DFT results

With DFT (r2SCAN), we obtain for CsBa2Cr2F11 [No. 139] a formation energy of -3.6 eV/atom.

Calculations on KSbSe2 [No. 15] with r2SCAN+rVV10 yield a density of 4.12 g/cm³, an energy above competing phases of -15 meV/atom and a cohesive energy of 3.09 eV/atom.

With DFT (r2SCAN), we obtain for NiCu2Al [No. 216] a lowest optical phonon at the zone centre (negative if imaginary) of 177.7 cm⁻¹.

Calculations on a two-dimensional (2D) nanosheet of PbSnI6 [No. 146] (layer count 1) with PBE+D3(BJ) yield a cleavage energy of 0.2 J/m2.

With DFT (r2SCAN), we obtain for SrN [No. 12] a magnetic moment of 0.0 μB/atom.

With VASP (PBEsol with hybrid band edges), we obtain for 15% WS2-alloyed MoS2:Ti (N_Ti = 10^19.7 cm⁻³, T_growth = 650 °C, anion share = 0.7) a log10 of the holes per cm³ of 17.08 and a log10 of the solubility per cm³ of 17.47.

With r2SCAN+rVV10, we obtain for LiCdSb [F-43m] a bulk modulus of 45 GPa.

With r2SCAN+rVV10, we obtain for Mg(N3)2 [No. 164] a density of 2.00 g/cm³, an energy above competing phases of 309 meV/atom and a cohesive energy of 4.33 eV/atom.

With DFT (PBEsol), we obtain for bcc Ta (under biaxial strain of +1% in the (001) plane) a density of 16.88 g/cm³, a mean distance to the nearest neighbour of 2.849 Å, a shortest distance from Ta to its first shell of neighbours of 2.849 Å, a longest distance from Ta to its first shell of neighbours of 2.849 Å and a strain normal to the (001) plane of -1.116 %. Experimentally, unstrained Ta (cubic, Im-3m) has a density of 16.6 g/cm³.

With r2SCAN+rVV10, we obtain for KAg3TiSe4 [No. 215] a calculated band gap of 1.5 eV.

With DFT (PBE), we obtain for CsPt2Ga [No. 122] a density of 8.48 g/cm³, an energy above competing phases of 475 meV/atom, a cohesive energy of 3.53 eV/atom and a states at Fermi level of 0.04 per eV per atom.

Calculations on B2AsBi [No. 115] with SCAN yield a formation energy of 0.5 eV/atom.

With DFT (LDA), we obtain for cubic ZnTe (pressure: 0.5 GPa) a calculated band gap of 1.4 eV. Measurements on ZnTe (cubic, F-43m) at ambient pressure find a band gap of 2.26 eV (300 K).

Calculations on WAl4 [No. 8] with DFT (r2SCAN) yield a formation energy of -0.2 eV/atom.

With vdW-DF-cx, we obtain for 3C-SiC (+3% uniaxial strain parallel to [111]) an energy relative to the unstrained cell of 14.99 meV/atom and a uniaxial stress, positive in tension of 14.77 GPa.

Calculations on face-centered cubic Pt with DFT (r2SCAN) yield a density of states within about 0.2 eV of the Fermi level of 1.741 states/eV per atom, a mean Fermi velocity of 4.296 10⁵ m/s, a Drude plasma energy (mean over directions) of 8.848 eV and a resistivity times mean free path, ρλ (mean over directions) of 3.604 10⁻¹⁶ Ω m². Measurements on it find a plasma energy of 6.6 eV (300 K, infrared Drude fit).

With r2SCAN with spin-orbit coupling, self-consistent, we obtain for FeBr3 [R-3c] a self-consistent anisotropy constant K in r2SCAN of -0.33 MJ/m³ and a self-consistent anisotropy energy per magnetic atom in r2SCAN of -0.209 meV.

With DFT (PBEsol), we obtain for GaInN2 [No. 115] a bulk modulus of 158 GPa.

Calculations on stannite Cu2ZnGeTe4 with PET-OMAD-S (machine-learned potential) yield a volume of 27 Å³/atom.

Calculations on TlGaSe2 [No. 140] with DFT (PBEsol) yield an elastic constant C44 of 14.86 GPa, a highest zone-centre vibration of the computed cell of 267.4 cm⁻¹, a Poisson's ratio (Hill average) of 0.287, a longitudinal speed of sound in a polycrystal of 2.778 km/s, a transverse speed of sound in a polycrystal of 1.518 km/s and an elastic Debye temperature of 171.7 K.

With DFT (PBEsol), we obtain for HfNb2C [No. 194] a lowest optical phonon at the zone centre (negative if imaginary) of -59.28 cm⁻¹.

With PBE+D3(BJ), we obtain for a sheet of InGaSSe [R3m] (1 layer) a cleavage energy of 0.3 J/m2.

Calculations on a two-dimensional (2D) nanosheet of MoTe2 (two monolayers stacked with a 180° twist, tellurium above molybdenum) with rev-vdW-DF2 yield an electron affinity of 4.1 eV.

With DFT (r2SCAN), we obtain for SrTh2O4(O2) [No. 194] a density of 7.91 g/cm³ and a cohesive energy of 6.72 eV/atom.